## P2O5 in Fdd2
HSE06 results
total spin moment: 0.00 μB per formula unit

## A15 Cr3Ga in Pm-3n, No. 223
BEEF-vdW results
total spin moment per formula unit: 0.00 μB

## AgNiF6 in P-1
r2SCAN+U results
net magnetic moment: 0.00 μB/formula unit

## Os2Fe3C in P41212
PBE results
total magnetic moment: 0.00 μB per formula unit

## La3HfSb5 in P6_3/mcm, No. 193
r2SCAN+rVV10 results
net moment: 0.00 μB per formula unit

## CuCd2GaS4 in Cm, No. 8
r2SCAN results
net moment per formula unit: 0.00 μB

## BiPtRh2O6 in Cmmm
r2SCAN results
net moment per formula unit: 0.00 μB

## Cs5Lu3Sn8O23 in P-1, No. 2
r2SCAN results
net moment: 0.00 μB per formula unit

## YWO4 in P2/c, No. 13
r2SCAN+U results
magnetic moment: 0.00 μB per formula unit

## LaAlGeS5 in P21/c
r2SCAN+rVV10 results
net moment per formula unit: 0.00 μB

## KY(CO3)2 in P312, No. 149
r2SCAN results
net magnetic moment: 0.00 μB/formula unit

## Y2FeIr4P3 in P-4m2, No. 115
r2SCAN results
total magnetic moment per formula unit: 0.00 μB